Computed values

1. tetragonal BaRhIrAs$_2$ (I$\bar{4}$m2, No. 119): r2SCAN meta-GGA energy of formation -0.9 eV/atom
2. Pm-3m NiAl(111) on Cmcm Y3Ge4(001): r2SCAN+rVV10 work of separation 2.74 J/m², shortest distance across 2.30 Å, contact potential 1.44 eV
3. Ti4SiBi2 (I4/mcm): r2SCAN meta-GGA sizes of spin moments (with spin-orbit coupling, Ti) 0.48 μB
4. hexagonal Ca$_2$CuZn$_2$Sb$_3$ (P6$_3$/mmc, No. 194): r2SCAN+rVV10 electrons per atom (filled shells, Cu 3d) 9.8, band centre from the Fermi level (filled shells, Cu 3d) -3.40 eV, electrons per atom (filled shells, Zn 3d) 10, band centre from the Fermi level (filled shells, Zn 3d) -8.02 eV, electrons per atom (filled shells, Sb 5s) 1.8, band centre from the Fermi level (filled shells, Sb 5s) -10.06 eV
5. tetragonal BSi$_2$As (I$\bar{4}$2d, No. 122): r2SCAN meta-GGA (remark: without LO-TO splitting) top optical phonon 754 cm-1
6. (100)-oriented tetragonal KAgSn$_3$ surface (I4mm, No. 107): r2SCAN+rVV10 surface energy 0.5 J/m2
7. orthorhombic ZnCoO$_2$ (Pna2$_1$, No. 33): r2SCAN+U energy of formation -1.5 eV/atom
8. Na3Ca3InP4 (P63mc): r2SCAN meta-GGA (remark: signs depend on the cell's orientation) second-harmonic coefficient (d31) -15.9 pm/V, second-harmonic coefficient (d33) 8.03 pm/V